* orthorhombic TaHfP (space group Pnma): r2SCAN meta-GGA unit cell volume 199.0 Å³, number of formula units Z 4, volume per atom 16.58 Å³
* cubic InRh2Mg (space group Fm-3m): DFT-LDA unit cell volume 240.4 Å³, number of formula units Z 4
* tetragonal Al5V2 (space group P4/mbm): DFT (PBEsol) unit cell volume (Z = 2) 217.3 Å³, volume per atom 15.52 Å³
* monoclinic Ti6Na2O13 (space group C2/m): revPBE unit cell volume (Z = 2) 536.3 Å³
* monoclinic Li4Sb3Br3 (space group Cm): DFT (PBEsol) unit cell volume 555.2 Å³, number of formula units Z 2
* trigonal ScGe2SbS5 (space group P3m1): DFT-LDA unit cell volume 180.4 Å³, number of formula units Z 1
* monoclinic YLuSi2O7 (space group C2/c): SevenNet-l3i5 (machine-learned potential) unit cell volume 574.7 Å³, number of formula units Z 4
* CaCo2Ga3 (space group Cmcm): r2SCAN meta-GGA unit cell volume 393.1 Å³, number of formula units Z 4
* orthorhombic ZnPdScMg (space group Imm2): DFT (PBEsol) unit cell volume 134.8 Å³, number of formula units Z 2, volume per atom 16.85 Å³
* InSb: r2SCAN meta-GGA unit cell volume 281.7 Å³, number of atoms in the cell 8
* double perovskite AgCs2SbCl6 (space group Fm-3m): DFT (PBE) unit cell volume 1271 Å³, number of formula units Z 4
* YSeI (space group Pmmn): r2SCAN+rVV10 unit cell volume (Z = 2) 210.7 Å³, volume per atom 35.12 Å³
* tetragonal ZnPd3 (space group I4/mmm): r2SCAN meta-GGA unit cell volume 232.2 Å³, number of formula units Z 4
* SrBaZr2O6 (space group Pmm2): DFT (PBEsol) unit cell volume 143.7 Å³, number of formula units Z 1
* NaGaNb(PO4)3 (space group R3c): r2SCAN meta-GGA unit cell volume (hexagonal axes, 108 atoms) 1395 Å³
* Pb4SiGe3 (space group Pmm2): SOGGA (remark: doubtful: it relaxed to a cell whose proportions differ from the given one's by over 8%) unit cell volume 230.3 Å³, number of formula units Z 1
* LiSbO3 (space group R-3c): HSE06 hybrid DFT unit cell volume (hexagonal axes, 30 atoms) 308.4 Å³
* cubic Ga6Pd7Hf4 (space group Im-3m): r2SCAN meta-GGA unit cell volume (Z = 2) 556.2 Å³
* cubic BiSnCaBaO6 (space group F-43m): r2SCAN-L unit cell volume (40 atoms) 602.2 Å³
* trigonal Pb2AlCo2 (space group P-3m1): DFT (PBE) unit cell volume 100.0 Å³, number of atoms in the cell 5
* orthorhombic PdRb4Cs3P2 (space group Cmcm): r2SCAN meta-GGA unit cell volume (40 atoms) 2640 Å³
* Co2Pd2PtMn4 (space group C2/m): MACE-MPA-0 (machine-learned potential) unit cell volume 248.9 Å³, number of atoms in the cell 18, volume per atom 13.83 Å³
* tetragonal AlFe5Ti4 (space group P4/mmm): r2SCAN meta-GGA unit cell volume (10 atoms) 124.3 Å³
* tetragonal Ga2PdRh4Fe (space group P4/mmm): r2SCAN meta-GGA unit cell volume (8 atoms) 110.3 Å³, volume per atom 13.79 Å³
* tetragonal GaAuTe2 (space group I-42d): HSE06 hybrid DFT unit cell volume 479.1 Å³, number of atoms in the cell 16
* hexagonal NbTaC2 (space group P-6m2): r2SCAN meta-GGA unit cell volume 46.20 Å³, number of formula units Z 1
* cubic Bi2CdGa (space group Fm-3m): r2SCAN meta-GGA unit cell volume (16 atoms) 424.5 Å³
* tetragonal Ga2In (space group I4_1/amd): PET-OMat-S (machine-learned potential) (remark: doubtful) unit cell volume (Z = 4) 269.3 Å³, volume per atom 22.44 Å³
* tetragonal AuMgCaSi2 (space group I-4m2): r2SCAN meta-GGA unit cell volume 192.7 Å³, number of atoms in the cell 10
* monoclinic Cu3Ag2Pt (space group Cm): DFT (PBEsol) unit cell volume 166.5 Å³, number of atoms in the cell 12
* orthorhombic MgB4 (space group Pnma): r2SCAN meta-GGA unit cell volume (Z = 4) 177.2 Å³, volume per atom 8.860 Å³
* monoclinic LiAlC2N4 (space group C2/c): r2SCAN+rVV10 unit cell volume 311.7 Å³, number of atoms in the cell 32